* GeS2Sn (space group P2_1/m), temperature: 600, bands: hse06, carriers: electrons, doping: 19: perturbation theory (r2SCAN) AMSET input high-frequency relative permittivity 11.6
* gadolinium niobium oxide Gd3NbO7 (space group P-1): r²SCAN single-crystal elastic constant C24 4.1 GPa, single-crystal elastic constant C25 -3.7 GPa, single-crystal elastic constant C26 19.0 GPa, single-crystal elastic constant C34 21.5 GPa, single-crystal elastic constant C35 -11.6 GPa, single-crystal elastic constant C36 8.9 GPa